First-principles data

the tetragonal PbTiO3(100)/AgI(110) interface was studied in r²SCAN+rVV10 with HSE06 band edges, where its valence-band offset (PbTiO3 minus AgI) equals -1.02 eV and its conduction-band offset (PbTiO3 minus AgI) equals -0.44 eV. the Ga2Se3(010)/TlCl(110) interface was studied in r²SCAN+rVV10 with HSE06 band edges, where its valence-band offset (Ga2Se3 minus TlCl) equals 1.12 eV and its conduction-band offset (Ga2Se3 minus TlCl) equals 0.91 eV. Within r²SCAN+rVV10 with HSE06 band edges, the Gd2O3(110)/Y2O3(110) interface (remark: 4f levels left out) is found to have a valence-band offset (Gd2O3 minus Y2O3) of 0.19 eV and a conduction-band offset (Gd2O3 minus Y2O3) of -0.09 eV. Within r²SCAN+rVV10 with HSE06 band edges, Ia-3 Gd2O3(110) on Fm-3m Cs2GeF6(110) (remark: 4f levels left out) is found to have a valence-band offset (Gd2O3 minus Cs2GeF6) of 4.59 eV and a conduction-band offset (Gd2O3 minus Cs2GeF6) of 1.19 eV.